At the r²SCAN+rVV10 level, C13H9CoNO5 (space group Imma, orthorhombic) shows an average partial charge on nitrogen by Bader partitioning of -0.76 e, an average partial charge on hydrogen by Bader partitioning of 0.09 e, an average partial charge on cobalt by Bader partitioning of 1.49 e, an average partial charge on carbon by Bader partitioning of 0.32 e and an average partial charge on oxygen by Bader partitioning of -1.15 e. At the DFT-r2SCAN level, Co<sub>3</sub>Fe<sub>3</sub>Si<sub>2</sub> (space group Pmmm) shows a V<sub>zz</sub>(Si) of 1.76 ×10²¹ V/m² and a quadrupole asymmetry parameter for silicon of 0.58. According to r²SCANh, Ti2InC (space group P63/mmc) (remark: without LO-TO splitting) has a highest optical phonon frequency at Γ of 643 cm⁻¹. According to DFT-r2SCAN, Ru<sub>2</sub>MoV<sub>5</sub> (space group I4/mmm) (remark: metallic, and in good metals electrons carry most of the heat) has a bulk modulus divided by modulus of rigidity of 2.31, a longitudinal sound velocity v<sub>L</sub> of 6.80 km s⁻¹, a v<sub>t</sub> of 3.56 km s⁻¹, an average sound velocity of 3.99 km s⁻¹, a Debye temperature θ<sub>D</sub> of 499 K and a minimum lattice thermal conductivity of 1.4 W/m·K. At the DFT-r2SCAN level, GaInZn<sub>4</sub>O<sub>7</sub> (space group P6<sub>3</sub>/mmc) (T/K = 300) shows a median MFP of heat-carrying phonons of 120 nm, a thermal-conductivity-weighted median phonon group velocity of 2.6 km s⁻¹ and a median relaxation time τ of the heat carriers of 33 ps. According to r²SCAN+U, FeLi<sub>3</sub>Cs<sub>2</sub>O<sub>4</sub> (space group Ibam) has a hole effective mass along b of 20 mₑ, a hole mass along the a-axis of 27 mₑ and a hole effective mass along the c axis of 43 mₑ. According to r²SCAN+rVV10, C9H10NO9Tb (space group P-1) has an in-plane effective electron mass m*<sub>e</sub>,∥ of 31 mₑ, a density of states effective mass for electrons of 14 mₑ, an electron effective density of states (Nc) at 300 K of 1.3e+21 cm⁻³, a splitting between the lowest and second-lowest conduction bands of 0.00 eV, a m<sub>h</sub>* (DOS) of 17 mₑ and a N<sub>V</sub> (300 K) of 1.8e+21 cm⁻³. At the DFT-PBEsol level, InBiBa<sub>2</sub>S<sub>5</sub> (space group Cmc2<sub>1</sub>) (remark: without LO-TO splitting) shows a highest optical phonon frequency at Γ of 334 cm⁻¹. According to DFT-r2SCAN, BeZnS<sub>2</sub> (space group Pmn2<sub>1</sub>) (remark: signs depend on the cell's orientation) has a Pockels coefficient r<sub>42</sub> of -0.81 pm/V, a Pockels coefficient r<sub>23</sub> of -0.76 pm/V, a Pockels coefficient r<sub>51</sub> of 0.63 pm/V, a Pockels coefficient r<sub>13</sub> of 0.63 pm/V and a Pockels coefficient r<sub>33</sub> of -0.04 pm/V. According to r²SCAN+rVV10 shifted to the HSE06 gap, C5H8N4OS (space group P21/c) has a RI (long-wavelength limit) of 1.76, an electronic contribution to the dielectric constant of 3.10, an index of refraction at 589 nm of 1.80, an optical birefringence (λ → ∞) of 0.233, a birefringence (λ = 589 nm) of 0.255 and an Abbe number V<sub>d</sub> of 27. At the r²SCAN+rVV10 level, AgKTe (space group P6<sub>3</sub>/mmc) (T/K = 300) shows a median speed of the phonons responsible for heat conduction along the hardest heat-flow direction of 0.99 km s⁻¹ and a median relaxation time of heat-carrying phonons along the lowest-κ direction of 13 ps. According to DFT-r2SCAN, palladium(II) hexafluoropalladate(IV) (PdF<sub>3</sub>) (space group Pnma) has a cohesive energy (E<sub>coh</sub>) of 3.14 eV/atom. According to r²SCAN+rVV10 shifted to the HSE06 gap, TcCl<sub>2</sub>F<sub>2</sub> (space group Immm) has a RI (long-wavelength limit) of 2.13, an electronic contribution to the dielectric constant of 4.54, an index of refraction at 589 nm of 2.23, an optical birefringence (λ → ∞) of 0.467, a birefringence (λ = 589 nm) of 0.577 and an E<sub>onset</sub> (direct absorption, α = 1/μm) of 2.76 eV. At the DFT-PBEsol level, Cu<sub>2</sub>CdMg (space group Fm-3m) shows a Hill-averaged Poisson ratio of 0.339. At the HSE12 level, SrBaI<sub>2</sub>Cl<sub>2</sub> (space group R3m) (remark: doubtful: the cell and its end members may not have kept one structure) shows an alloy formation enthalpy from the R-3m parent compounds BaSrCl<sub>4</sub> and BaSrI<sub>4</sub> of 81.42 meV per atom. At the r²SCAN+U level, AgNi(SO4)F (space group P-1) shows a stiffness matrix element C<sub>24</sub> of -4.5 GPa, a stiffness matrix element C<sub>25</sub> of 13.3 GPa, a stiffness matrix element C<sub>26</sub> of -14.7 GPa, a stiffness matrix element C<sub>34</sub> of -18.3 GPa, a stiffness matrix element C<sub>35</sub> of 7.6 GPa and a stiffness matrix element C<sub>36</sub> of -4.3 GPa. At the DFT-r2SCAN level, mooihoekite Fe<sub>9</sub>Cu<sub>9</sub>S<sub>16</sub> shows an E<sub>form</sub> of -0.48 eV/atom. According to r²SCAN + SOC, free holes in ilmenite-type zinc tin trioxide has a (PF/τ)_max (300 K) of 32 ×10¹⁰ W/(m K² s), a (PF/τ)_max (600 K) of 42 ×10¹⁰ W/(m K² s) and a (PF/τ)_max (900 K) of 43 ×10¹⁰ W/(m K² s). According to DFT-r2SCAN, Zn<sub>3</sub>Pd<sub>12</sub>Ni (space group P4/mmm) has a magnetization of 0.12 T. At the DFT-r2SCAN level, V4MoMn3 (space group P4/mmm) shows a net magnetization of 0.00 μB/atom. According to DFT-r2SCAN, cupric iodate (Cu(IO<sub>3</sub>)<sub>2</sub>) (space group P2<sub>1</sub>) has a net magnetization of 0.00 μB/atom. At the r²SCAN shifted to the HSE06 gap level, UNiBaS<sub>3</sub> (space group Cmcm) shows a calculated energy difference ΔE (absorption onset minus band gap) of 0.03 eV, an E<sub>onset</sub> (direct absorption, α = 10/μm) of 1.43 eV, a coefficient of direct absorption for 589 nm light of 23 per μm and an ideal solar cell efficiency η (thickness L = 0.5 μm, direct absorption) of 31.1 %. At the DFT-r2SCAN level, Ti<sub>2</sub>Si (space group Pnma) shows an average formation energy E<sub>f</sub> for a vacancy set of 2.03 eV. According to DFT-r2SCAN, Fe<sub>3</sub>ScGe<sub>2</sub> (space group P6<sub>3</sub>/mmc) has a size of the Ge NMR quadrupolar coupling C<sub>Q</sub> of 18.5 MHz and a highest NQR transition frequency for Ge of 3.08 MHz. At the DFT-PBEsol level, Pd<sub>2</sub>YSi (space group Pnma) shows a shear modulus G of 56 GPa and an E of 149 GPa. According to r²SCAN+rVV10, GeSiSe3 (space group P-31m) (at 600 K) has a median speed of the phonons responsible for heat conduction along the hardest heat-flow direction of 1.5 km s⁻¹ and a median relaxation time of heat-carrying phonons along the lowest-κ direction of 14 ps. According to DFT-r2SCAN, Li3Sb (space group Fm-3m) has a Sb 5s electron count per atom (filled states) of 1.6, a mean energy of the filled antimony 5s states measured from the valence band edge of -8.83 eV, a Sb 5p electron count per atom (filled states) of 4.9 and a mean energy of the filled antimony 5p states measured from the valence band edge of -1.97 eV. At the DFT-HSE06 level, silver(II) fluorosulfate (AgS<sub>2</sub>O<sub>6</sub>F<sub>2</sub>) (space group P2<sub>1</sub>/c) shows a calculated E<sub>g</sub> of 1.99 eV. At the r²SCAN+rVV10 with HSE06 band edges level, an aluminum-on-arsenic antisite defect (Al<sub>As</sub>) in AlK<sub>3</sub>As<sub>2</sub> (space group P-1) (Wyckoff 2i, at 0.3 0.66 0.81 in direct coordinates) shows an E<sub>ZPL</sub> (hole capture, initial charge -1) of 0.73 eV, a structural relaxation energy after a defect of charge -1 captures a hole of 0.27 eV, a mean energy of the phonons coupled to hole capture by a centre of charge -1 of 27 meV, a Huang–Rhys factor (lower bound) for hole capture in the -1 charge state of 10.3, a classical hole capture barrier (q = -1) of 0.19 eV and an E<sub>em</sub> (radiative h⁺ capture, initial charge -1) of 0.46 eV. According to DFT-r2SCAN, Ta<sub>5</sub>Ti<sub>2</sub> (space group I4/mmm) has a (ρλ)_max (worst transport axis) of 18.5 ×10⁻¹⁶ Ω m². At the r²SCAN+rVV10 level, KNa2PSe4 (space group P-421c, tetragonal) shows a m<sub>e</sub>* (∥ ab) of 0.67 mₑ and an electron effective mass along the c axis of 0.52 mₑ. According to DFT-r2SCAN, Au<sub>2</sub>Pd<sub>5</sub>Ca (space group I4/mmm) has an unscreened plasma frequency of 4.39 eV, a v<sub>F</sub>,rms of 4.73 ×10⁵ m/s, a bulk resistivity × electron mean free path of 14.4 ×10⁻¹⁶ Ω m², a ħω_p,min of 4.37 eV, a maximum plasma frequency of 4.42 eV and a ρ × λ (best axis) of 13.7 ×10⁻¹⁶ Ω m².